compound  space group  functional  Cu local moment [μB]  Cr local moment [μB]
thallium copper chromium sulfide (TlCuCrS3)  P21/m  r2SCAN meta-GGA  -0.14  2.64